compound; space group; system; method; remark; result
tetragonal BaCaTe2; P4/mmm, tetragonal; -; r2SCAN-L; -; theoretical E_g^dir 1.867 eV
monoclinic Ag4F8Fe; C2/m, monoclinic; -; r2SCAN+U; -; "silver 4d density of states at the Fermi energy per eV per silver atom 0.44; iron 3d density of states at the Fermi energy per eV per iron atom 0.004; fluorine 2p density of states at the Fermi energy per eV per fluorine atom 0.10"
orthorhombic CdMgS2; Pna2_1, orthorhombic; -; HSE06; -; theoretical band gap 3.3 eV
monoclinic Li3O4Ta; P2/c, monoclinic; Li–Ta exchange defect, charge: 0; r2SCAN; -; close anti-site pair energy 1.70 eV
tetragonal In2PdSiSr; I4mm, tetragonal; -; r2SCAN; -; "EFG V_zz (Sr) 4.84 ×10²¹ V/m²; EFG asymmetry parameter η at the Sr site 0.00; absolute value of eQV_zz/h at the strontium nucleus 35.7 MHz; maximum strontium nuclear quadrupole resonance (NQR) frequency 5.95 MHz; EFG V_zz (Pd) -5.62 ×10²¹ V/m²; EFG asymmetry parameter η at the Pd site 0.00"
tetragonal Bi2ClErO4; P4/mmm, tetragonal; Er vacancy (VEr), in the growth that favours it most; r2SCAN with HSE06 band edges; further charges may be stable; defect formation energy with E_F halfway between the VBM and CBM 5.12 eV
rhombohedral C2NbSc2; R-3m, rhombohedral; -; r2SCAN; -; DOS at E_F 0.39 per eV per atom
K2Cu2TiS4; P42/mcm; -; r2SCAN shifted to the HSE06 gap; -; "long-wavelength refractive index 2.29; ε_inf 5.25; index of refraction at 589 nm 2.46; long-wavelength birefringence 0.193; double refraction for 589 nm light 0.254; Abbe number 8.7"
Cs2MnF5; P4/mmm; -; HSE06; -; theoretical lowest direct bandgap 4.19 eV
Ca2CrN2; C2/m; -; r2SCAN; -; elastic modulus c46 -8.9 GPa
hexagonal BaCsSb; P6_3/mmc, hexagonal; -; r2SCAN+rVV10; -; ΔE_f -1.0 eV atom⁻¹
tetragonal BeCd3Se4; I-42m, tetragonal; -; DD-r2SCANH with spin-orbit coupling; -; E_g^dir − E_g (DD-r2SCANH) 0.00 eV
tetragonal Hf2Pt9V; P4/mmm, tetragonal; -; r2SCAN; -; "shortest Pt–Pt distance 2.77 Å; first-neighbor distance r(V–Pt) 2.77 Å; first-neighbor distance r(Hf–Pt) 2.81 Å"
trigonal InPd3Ti2; P-3m1, trigonal; -; r2SCAN+SOC; -; density of states N(E) averaged over approximately E_F ± 0.4 eV 0.854 states/eV per atom
monoclinic MgO8Zn7; Cm, monoclinic; -; r2SCAN + spin-orbit coupling; -; undoped thermopower S at 900 K with relaxation time inversely proportional to the DOS -832 μV K⁻¹
Li2Zn2AsP; Cm; -1.2% uniaxial strain along [100]; PBEsol; -; "energy relative to the unstrained structure 0.762 meV per atom; uniaxial stress (+ tensile, − compressive) -1.320 GPa"